{"formula": "MnPt", "sg": "P4/mmm", "xc": "PBE+D3", "volume of the conventional unit cell (2 atoms) [Å³]": 28.32}
{"formula": "Ba3MgSi2O8", "sg": "P-3", "xc": "r2SCAN meta-GGA", "volume of the conventional unit cell [Å³]": 596.8, "number of formula units Z": 3}
{"formula": "YIn3N4", "sg": "Pmmm, orthorhombic", "xc": "PET-MAD-S 1.6 (machine-learned potential)", "volume of the conventional unit cell [Å³]": 104.8, "number of atoms in the cell": 8, "volume per atom [Å³]": 13.10}
{"formula": "alpha-aluminium oxide", "xc": "PET-OMat-S+D3(BJ) (machine-learned potential)", "volume of the conventional unit cell (hexagonal axes) [Å³]": 257.7, "number of atoms in the cell": 30, "volume per atom [Å³]": 8.591}
{"formula": "Pa2FeSb4", "sg": "P-4m2", "xc": "r2SCAN+rVV10", "volume of the conventional unit cell [Å³]": 172.1, "number of formula units Z": 1, "volume per atom [Å³]": 24.59}
{"formula": "1T-TaSe2", "sg": "P-3m1", "xc": "r2SCAN+rVV10", "volume of the conventional unit cell (3 atoms) [Å³]": 66.51, "volume per atom [Å³]": 22.17}
{"formula": "HfAsPS2", "sg": "P3m1, trigonal", "xc": "r2SCAN+rVV10", "volume of the conventional unit cell [Å³]": 113.4, "number of atoms in the cell": 5}
{"formula": "HfLi3CuZn", "sg": "R3m", "xc": "HSE03+SOC", "volume of the conventional unit cell (hexagonal axes) [Å³]": 267.4, "number of formula units Z": 3, "volume per atom [Å³]": 14.86}
{"formula": "La2Al2I", "sg": "P63/mmc, hexagonal", "xc": "DFT (PBE)", "volume of the conventional unit cell (Z = 2) [Å³]": 296.6, "volume per atom [Å³]": 29.66}
{"formula": "Sc3FeC4", "sg": "Immm", "xc": "r2SCAN+rVV10", "volume of the conventional unit cell (16 atoms) [Å³]": 177.7, "volume per atom [Å³]": 11.11}
{"formula": "K2LiCuPbO4", "sg": "Cm, monoclinic", "xc": "MACE-MPA-0 (machine-learned potential)", "volume of the conventional unit cell [Å³]": 276.3, "number of atoms in the cell": 18, "volume per atom [Å³]": 15.35}
{"formula": "brookite (titania)", "xc": "r2SCAN meta-GGA", "volume of the conventional unit cell (24 atoms) [Å³]": 258.5}
{"formula": "TiSnO4", "sg": "I41md, tetragonal", "xc": "r2SCAN+rVV10", "volume of the conventional unit cell [Å³]": 268.8, "number of atoms in the cell": 24, "volume per atom [Å³]": 11.20}
{"formula": "HfZr2AlC4", "sg": "Pmmm, orthorhombic", "xc": "r2SCAN meta-GGA", "volume of the conventional unit cell (8 atoms) [Å³]": 98.38}
{"formula": "La6GePb2", "sg": "Amm2, orthorhombic", "xc": "SevenNet-l3i5 (machine-learned potential)", "remark": "doubtful", "volume of the conventional unit cell (Z = 2) [Å³]": 598.0}
{"formula": "Ba2WPN5", "sg": "P21/c", "xc": "r2SCAN meta-GGA", "volume of the conventional unit cell [Å³]": 630.7, "number of atoms in the cell": 36, "volume per atom [Å³]": 17.52}
{"formula": "HgPb2Cl4", "sg": "C2/m", "xc": "r2SCAN meta-GGA", "volume of the conventional unit cell [Å³]": 508.6, "number of formula units Z": 2, "volume per atom [Å³]": 36.33}
{"formula": "Lu5Ge3", "sg": "P63/mcm, hexagonal", "xc": "PET-OMat (a learned potential that was trained on PBE), at its own relaxed structure and not DFT's", "volume of the conventional unit cell [Å³]": 370.9, "number of formula units Z": 2}
{"formula": "HfLi2Ag2Hg", "sg": "Cm, monoclinic", "xc": "HISS", "volume of the conventional unit cell (12 atoms) [Å³]": 218.8}
{"formula": "Au7Cu", "sg": "Fm-3m, cubic", "xc": "r2SCAN+rVV10", "volume of the conventional unit cell [Å³]": 531.8, "number of atoms in the cell": 32}
{"formula": "MgZn4O5", "sg": "I-4, tetragonal", "xc": "DFT (PBEsol)", "volume of the conventional unit cell [Å³]": 235.7, "number of formula units Z": 2}
{"formula": "ordered K0.5Na0.5PbBr3", "sg": "R3, rhombohedral", "xc": "DFT (PBEsol)", "volume of the conventional unit cell (hexagonal axes) [Å³]": 1056, "number of atoms in the cell": 30, "volume per atom [Å³]": 35.19}
{"formula": "dicobalt boride (Co2B)", "sg": "I4/mcm, tetragonal", "xc": "DFT (PBE)", "remark": "doubtful", "volume of the conventional unit cell (Z = 4) [Å³]": 105.3, "volume per atom [Å³]": 8.777}
{"formula": "CsCl-type ScCd", "xc": "DFT-LDA", "volume of the conventional unit cell [Å³]": 40.46, "number of atoms in the cell": 2, "volume per atom [Å³]": 20.23}